DFT results

Interstitial Ag in AgI3O8 in Pnc2 was studied in DD-RSH-CAM, where its (-1/+1) thermodynamic transition level above the valence band edge equals 3.37 eV and its (-1/+1) thermodynamic transition level below the conduction band edge equals 1.89 eV. Within r²SCAN with HSE06 band edges, V_O in clinopyroxene MgGeO3 in C2/c (at (0.12, 0.26, 0.12), Wyckoff 8f) (remark: further charges may be stable) is found to have a (0/+2) thermodynamic transition level above the valence band edge of 1.71 eV and a (0/+2) thermodynamic transition level below the conduction band edge of 2.89 eV. Interstitial Li in alpha-GaPO4 in P3121 was studied in r²SCAN with HSE06 band edges (remark: further charges may be stable), where its (0/+1) thermodynamic transition level above the valence band edge equals 5.04 eV and its donor ionization energy (0/+1) equals 1.64 eV. Within PBE0, an Y_Zr-W_Hf pair in ordered Hf0.5Zr0.5O2 in Pc (atomically ordered alloy) (remark: some electrons of W_Hf–Y_Zr(-4) may be the host's own; some electrons of W_Hf–Y_Zr(-5) may be the host's own) is found to have a (-5/-4) thermodynamic transition level above the valence band edge of 5.80 eV. Within DD-RSH-CAM, H_i in monoclinic Lu2WO6 in P2/c is found to have a (0/+1) thermodynamic transition level above the valence band edge of 4.32 eV, a donor ionization energy (0/+1) of 1.52 eV, an acceptor ionization energy (-1/0) of 5.41 eV and a (-1/0) thermodynamic transition level below the conduction band edge of 0.43 eV. Within DD-RSH-CAM, a vanadium-for-Tm substitution in rhombohedral RbTmO2 in R-3m (remark: 4f levels left out) is found to have a (+1/+2) thermodynamic transition level above the valence band edge of 1.68 eV, a (+1/+2) thermodynamic transition level below the conduction band edge of 5.12 eV and an acceptor ionization energy (-1/0) of 5.13 eV. N_Al in monoclinic ordered Ga0.25Al0.75N in Cm (2a site at (0.5, 0, 0.5)) was studied in hybrid DFT (HSE06) (remark: further charges may be stable), where its (-2/-1) thermodynamic transition level above the valence band edge equals 3.51 eV, its (-2/-1) thermodynamic transition level below the conduction band edge equals 1.38 eV, its (-3/-2) thermodynamic transition level above the valence band edge equals 3.89 eV and its (-3/-2) thermodynamic transition level below the conduction band edge equals 1.00 eV. Within hybrid DFT (HSE06), Mg_Sc in monoclinic Rb2YScTe4 in P2/m is found to have an acceptor ionization energy (-1/0) of 0.04 eV and a (-1/0) thermodynamic transition level below the conduction band edge of 1.72 eV. Mg on Sm's site in Sm(IO3)3 in P21/c was studied in r²SCAN with HSE06 band edges (remark: further charges may be stable; 4f levels left out), where its acceptor ionization energy (-1/0) equals 1.33 eV and its (-1/0) thermodynamic transition level below the conduction band edge equals 3.66 eV. Within hybrid DFT (HSE06), Li_Ca in double perovskite Ca3TeO6 (2a site at (0, 0, 0)) (remark: further charges may be stable) is found to have a (0/+1) thermodynamic transition level above the valence band edge of 0.46 eV, a donor ionization energy (0/+1) of 4.99 eV, an acceptor ionization energy (-1/0) of 0.74 eV and a (-1/0) thermodynamic transition level below the conduction band edge of 4.71 eV. F on O's site in KZn2(BO3)Cl2 in R32 was studied in r²SCAN with HSE06 band edges, where its (-1/+1) thermodynamic transition level above the valence band edge equals 3.96 eV and its (-1/+1) thermodynamic transition level below the conduction band edge equals 1.63 eV. N_i in hexagonal La2O3 was studied in hybrid DFT (HSE06) (remark: further charges may be stable), where its acceptor ionization energy (-1/0) equals 2.51 eV, its (-1/0) thermodynamic transition level below the conduction band edge equals 2.77 eV, its (-3/-1) thermodynamic transition level above the valence band edge equals 3.65 eV and its (-3/-1) thermodynamic transition level below the conduction band edge equals 1.63 eV. Within r²SCAN with HSE06 band edges, Se_F in hexagonal LaSeF in P6_3/mmc is found to have a (+2/+3) thermodynamic transition level above the valence band edge of 0.50 eV, a (+2/+3) thermodynamic transition level below the conduction band edge of 2.12 eV, a (+1/+2) thermodynamic transition level above the valence band edge of 0.60 eV, a (+1/+2) thermodynamic transition level below the conduction band edge of 2.02 eV, a (-1/+1) thermodynamic transition level above the valence band edge of 1.47 eV and a (-1/+1) thermodynamic transition level below the conduction band edge of 1.15 eV. C_O in scheelite-type SrMoO4 was studied in r²SCAN with HSE06 band edges (remark: further charges may be stable), where its (+3/+4) thermodynamic transition level above the valence band edge equals 2.01 eV, its (+3/+4) thermodynamic transition level below the conduction band edge equals 3.23 eV, its (+2/+3) thermodynamic transition level above the valence band edge equals 2.24 eV, its (+2/+3) thermodynamic transition level below the conduction band edge equals 3.01 eV, its (+1/+2) thermodynamic transition level above the valence band edge equals 2.93 eV and its (+1/+2) thermodynamic transition level below the conduction band edge equals 2.31 eV. A vanadium-for-Cd substitution in tetragonal CdBeS2 in I-42d was studied in r²SCAN with HSE06 band edges, where its (+1/+2) thermodynamic transition level above the valence band edge equals 0.10 eV, its (+1/+2) thermodynamic transition level below the conduction band edge equals 3.43 eV, its (0/+1) thermodynamic transition level above the valence band edge equals 1.77 eV, its donor ionization energy (0/+1) equals 1.75 eV, its acceptor ionization energy (-1/0) equals 3.46 eV and its (-1/0) thermodynamic transition level below the conduction band edge equals 0.06 eV. Within hybrid DFT (HSE06), C_P in tetragonal BeZnSi2P4 in I-4 is found to have an acceptor ionization energy (-1/0) of 0.07 eV and a (-1/0) thermodynamic transition level below the conduction band edge of 1.90 eV. Tm_Cd in tetragonal AgCd2GaSe4 in I-42m was studied in r²SCAN+rVV10 with HSE06 band edges (remark: 4f levels left out), where its (0/+1) thermodynamic transition level above the valence band edge equals 1.43 eV and its donor ionization energy (0/+1) equals 0.01 eV. Within r²SCAN with HSE06 band edges, F_O in monoclinic YScO2Se in P2_1/m (reduced coordinates (0.97, 0.25, 0.1), position 2e) (remark: further charges may be stable) is found to have a (0/+1) thermodynamic transition level above the valence band edge of 2.88 eV and a donor ionization energy (0/+1) of 0.37 eV. C on N's site next to interstitial H in wurtzite AlN in P63mc was studied in DFT (r2SCAN), where its (0/+1) thermodynamic transition level above the valence band edge equals 0.08 eV and its (-2/0) thermodynamic transition level above the valence band edge equals 3.89 eV. Within r²SCAN with HSE06 band edges, V_Se in orthorhombic ordered GeSe0.75S0.25 in Pmn2_1 (at (0.25, 0.27, 0.95) on the 4b Wyckoff position) (remark: further charges may be stable; By its imaginary polar vibration the perfect crystal would distort at 0 K, and these numbers are for the undistorted form) is found to have a (0/+2) thermodynamic transition level above the valence band edge of 0.33 eV and a (0/+2) thermodynamic transition level below the conduction band edge of 0.84 eV. N on S's site in GaS in R-3m was studied in r²SCAN+rVV10 with HSE06 band edges, where its acceptor ionization energy (-1/0) equals 0.41 eV and its (-1/0) thermodynamic transition level below the conduction band edge equals 2.01 eV. Within hybrid DFT (HSE06), Sm_i in rhombohedral SmOF (remark: 4f levels left out) is found to have an acceptor ionization energy (-1/0) of 5.48 eV and a (-1/0) thermodynamic transition level below the conduction band edge of 0.76 eV. Sc_i in hexagonal YScO3 in P6_3cm was studied in hybrid DFT (HSE06) (remark: further charges may be stable), where its (+2/+3) thermodynamic transition level above the valence band edge equals 3.74 eV, its (+2/+3) thermodynamic transition level below the conduction band edge equals 1.14 eV and its (+1/+2) thermodynamic transition level above the valence band edge equals 4.37 eV. Within hybrid DFT (HSE06), V_Se in chalcopyrite CuGaSe2 is found to have a (0/+2) thermodynamic transition level above the valence band edge of 0.23 eV, a (0/+2) thermodynamic transition level below the conduction band edge of 1.19 eV, an acceptor ionization energy (-1/0) of 1.30 eV, a (-1/0) thermodynamic transition level below the conduction band edge of 0.12 eV, a (-2/-1) thermodynamic transition level above the valence band edge of 1.33 eV and a (-2/-1) thermodynamic transition level below the conduction band edge of 0.08 eV. Within r²SCAN with HSE06 band edges, S_Zn in cubic ZnIn2S4 in Fd-3m (remark: further charges may be stable) is found to have a (-2/-1) thermodynamic transition level above the valence band edge of 1.95 eV and a (-2/-1) thermodynamic transition level below the conduction band edge of 0.41 eV. Within hybrid DFT (HSE06), Li_Cd in trigonal ordered Hg0.5Cd0.5Te in P3m1 is found to have an acceptor ionization energy (-1/0) of 0.04 eV and a (-1/0) thermodynamic transition level below the conduction band edge of 0.57 eV. A F_O-B_Mg pair in MgO was studied in DFT (r2SCAN) (remark: B_Mg–F_O(-2) can rearrange into a lower defect; B_Mg–F_O can rearrange into a lower defect; at or just beyond a band edge in HSE06), where its (-2/-1) thermodynamic transition level above the valence band edge equals 5.82 eV. Within hybrid DFT (HSE06), interstitial Y in YF3 in P-3c1 is found to have a (+2/+3) thermodynamic transition level above the valence band edge of 7.11 eV, a (+2/+3) thermodynamic transition level below the conduction band edge of 2.91 eV, a (+1/+2) thermodynamic transition level above the valence band edge of 7.48 eV, a (+1/+2) thermodynamic transition level below the conduction band edge of 2.53 eV, a (0/+1) thermodynamic transition level above the valence band edge of 8.45 eV and a donor ionization energy (0/+1) of 1.57 eV. Within hybrid DFT (HSE06), O_i in monoclinic BiBO3 in P2_1/c (remark: further charges may be stable) is found to have a (-2/0) thermodynamic transition level above the valence band edge of 1.11 eV and a (-2/0) thermodynamic transition level below the conduction band edge of 3.32 eV. Mn_Hf in monoclinic Hf3O3N2 in Cm (2a site at (0.05, 0, 0.68)) was studied in r²SCAN with HSE06 band edges, where its acceptor ionization energy (-1/0) equals 1.29 eV, its (-1/0) thermodynamic transition level below the conduction band edge equals 3.13 eV, its (-2/-1) thermodynamic transition level above the valence band edge equals 2.67 eV and its (-2/-1) thermodynamic transition level below the conduction band edge equals 1.76 eV. V_Be in tetragonal BeZnSn2As4 in I-4 was studied in r²SCAN with HSE06 band edges, where its (0/+1) thermodynamic transition level above the valence band edge equals 0.12 eV, its donor ionization energy (0/+1) equals 1.03 eV, its (-2/0) thermodynamic transition level above the valence band edge equals 0.32 eV and its (-2/0) thermodynamic transition level below the conduction band edge equals 0.83 eV. Within r²SCAN+rVV10 with HSE06 band edges, Cr on Mg's site in Ba2MgBiSb in Cmc21 is found to have a (0/+1) thermodynamic transition level above the valence band edge of 0.17 eV, a donor ionization energy (0/+1) of 1.02 eV, an acceptor ionization energy (-1/0) of 0.54 eV and a (-1/0) thermodynamic transition level below the conduction band edge of 0.66 eV.